1. Cd1 S2 Se1 Zn2 (C222), +0.5% (001) biaxial strain: r2SCAN meta-GGA frequency of the lowest Γ-point optical mode (negative values denote imaginary frequencies) 29.00 1/cm
2. As1 Ba2 (R-3m): r2SCAN+rVV10 crystal density 3.84 g/cm³, decomposition energy (negative if stable) 60 meV atom⁻¹, cohesive energy 3.59 eV/atom, DOS at E_F 0.259 per eV per atom
3. Hf1 Mn2 Te6 Tl3 (C2/m): r2SCAN+rVV10 Tl 6s projected DOS at the Fermi level (states/eV per Tl atom) 0.099, Tl 6p projected DOS at the Fermi level (states/eV per Tl atom) 0.067, Mn 3d projected DOS at the Fermi level (states/eV per Mn atom) 0.19, Hf 5d projected DOS at the Fermi level (states/eV per Hf atom) 0.19, Te 5s projected DOS at the Fermi level (states/eV per Te atom) 0.006, Te 5p projected DOS at the Fermi level (states/eV per Te atom) 0.40
4. As1 Ba1 O5 Sc1 (C2/c): HSE06 hybrid DFT theoretical bandgap energy 4.79 eV
5. As1 Ga2 Sc5 (Amm2): r2SCAN meta-GGA volume per atom 20.4 Å³/atom
6. calcite-type AlBO3 (R-3c), temperature: 300: Boltzmann equation in r2SCAN r2SCAN direction-averaged lattice thermal conductivity κ_L at 300 K 44.3 W m⁻¹ K⁻¹, minimum over directions of the lattice thermal conductivity κ_l at 300 K from r2SCAN Boltzmann transport 42.55 W m⁻¹ K⁻¹, ratio of κ_L in the most conductive direction to that in the least conductive at 300 K (Boltzmann transport, r²SCAN) 1.06, mean ratio of phonon line width to phonon frequency at 300 K (DFT-BTE, r2SCAN) 0.55 %, off-diagonal fraction κ_OD/κ_L at 300 K (BTE, r2SCAN) 1.04 %
7. Ca2IrZn3Ga4 (P-4m2): r2SCAN meta-GGA number of 4p electrons per gallium atom in filled states 2.9, DOS-weighted average of E − E_F over occupied Ga 4p states -3.01 eV
8. S3 Se3 Sn2 Ti1 (P3m1): PET-OMAD-S+D3(BJ) (machine-learned potential) frequency of the lowest Γ-point optical mode (negative values denote imaginary frequencies) 28.77 1/cm
9. cubic NiAl(110) grown on orthorhombic CaNb2O4(100): r2SCAN+rVV10 closest atomic contact across the interface 2.67 Å, interface dipole potential 1.10 eV
10. Cu1 F2 Hf1 (P2/c): r2SCAN meta-GGA (remark: the magnetic order is undecided) max. atomic moment 0.10 Bohr magnetons, saturation magnetisation μ_0M_s 0.02 T, Fermi-level spin polarization magnitude 7 %
11. monoclinic Y2O3 (C2/m), S on O's site, site 2a at 0 0 0: HSE06 hybrid DFT (remark: further charges may be stable) transition level (0/4+) above E_v 1.03 eV, transition level (0/4+) below E_c 4.57 eV, acceptor ionization energy (-/0) 5.39 eV, acceptor level (-/0) below E_c 0.22 eV, double acceptor level (2-/-) above E_v 5.46 eV, double acceptor level (2-/-) below E_c 0.14 eV
12. Ag1 In2 Y2 (P2_1/m): r2SCAN meta-GGA volume per atom 25.5 Å³/atom